{"compound": "ML BiOI in contact with HfN(100)", "method": "r²SCAN+rVV10 with HSE06 band edges", "remark": "this method failed a lab check: a barrier's change between two contacts, against spectra", "p-SBH [eV]": 2.89}
{"compound": "crystalline NbTaC2 on amorphous HfSiO4", "method": "r²SCAN with HSE06 band edges", "remark": "a learned potential made the glass; doubtful", "p-SBH [eV]": 4.282}
{"compound": "amorphous Zn0.8Si0.2O1.2–GaN interface", "method": "r²SCAN with hybrid band edges", "remark": "a learned potential made the glass", "valence band offset (barrier for holes) [eV]": 0.822}
{"compound": "amorphous Si0.6Al0.4O1.54N0.17–GaN interface", "method": "r²SCAN with hybrid band edges", "remark": "a learned potential made the glass", "valence band offset (barrier for holes) [eV]": 0.775}
{"compound": "amorphous Zr0.8Be0.2O1.8–GaN interface", "method": "r²SCAN with hybrid band edges", "remark": "a learned potential made the glass", "valence band offset (barrier for holes) [eV]": 1.048}
{"compound": "crystalline RuV on amorphous ZrO2, interfacial oxygen 4.5 nm⁻²", "method": "r²SCAN with HSE06 band edges", "remark": "a learned potential made the glass; doubtful", "p-SBH [eV]": 3.545}
{"compound": "amorphous Ba0.5Zr0.5O1.29N0.14 on 4H-SiC", "method": "r²SCAN with hybrid band edges", "remark": "a learned potential made the glass", "valence band offset (barrier for holes) [eV]": 1.031}
{"compound": "Be3Al on amorphous ZrO2", "method": "r²SCAN with HSE06 band edges", "remark": "a learned potential made the glass; doubtful", "p-SBH [eV]": 4.268}
{"compound": "monolayer PbI2 on Bi(0001)", "method": "r²SCAN+rVV10 with HSE06 band edges", "remark": "this method failed a lab check: a barrier's change between two contacts, against spectra", "p-SBH [eV]": 2.67}
{"compound": "ML BiOBr in contact with TaN(100)", "method": "r²SCAN+rVV10 with HSE06 band edges", "remark": "this method failed a lab check: a barrier's change between two contacts, against spectra", "p-SBH [eV]": 3.90}
{"compound": "largely disordered PtY on amorphous HfO2, interfacial oxygen 7 nm⁻²", "method": "r²SCAN with HSE06 band edges", "remark": "a learned potential made the glass; doubtful", "p-SBH [eV]": 3.924}
{"compound": "cubic PbS(100) with a CsCl-type PrHg(100) overlayer", "method": "r²SCAN+rVV10 with HSE06 band edges", "remark": "this method failed a lab check: a barrier's change between two metals on one substrate; 4f levels left out", "p-SBH [eV]": 0.262}
{"compound": "amorphous Si0.6Al0.4O1.8–GaN interface", "method": "r²SCAN with hybrid band edges", "remark": "a learned potential made the glass", "valence band offset (barrier for holes) [eV]": 1.54}
{"compound": "amorphous Be0.4Sr0.6O–GaN interface", "method": "r²SCAN with hybrid band edges", "remark": "a learned potential made the glass", "valence band offset (barrier for holes) [eV]": 0.966}
{"compound": "crystalline Ir3Nb on amorphous ZrO2, interfacial oxygen 2 nm⁻²", "method": "r²SCAN with HSE06 band edges", "remark": "a learned potential made the glass; doubtful", "p-SBH [eV]": 3.111}
{"compound": "largely disordered PtTl on amorphous Al2O3", "method": "r²SCAN with HSE06 band edges", "remark": "a learned potential made the glass; doubtful", "p-SBH [eV]": 4.162}
{"compound": "TlZr on amorphous HfO2", "method": "r²SCAN with HSE06 band edges", "remark": "a learned potential made the glass; doubtful", "p-SBH [eV]": 4.142}
{"compound": "Y3Ir on amorphous HfO2", "method": "r²SCAN with HSE06 band edges", "remark": "a learned potential made the glass; doubtful", "p-SBH [eV]": 4.583}
{"compound": "largely disordered LuTi on amorphous Al2O3 with 4.5 O/nm² between them", "method": "r²SCAN with HSE06 band edges", "remark": "a learned potential made the glass; doubtful", "p-SBH [eV]": 5.284}
{"compound": "rhombohedral Bi2Se3(0001) with a body-centered tetragonal In(101) overlayer", "method": "r²SCAN+rVV10 with HSE06 band edges", "remark": "this method failed a lab check: a barrier's change between two metals on one substrate", "p-SBH [eV]": 1.20}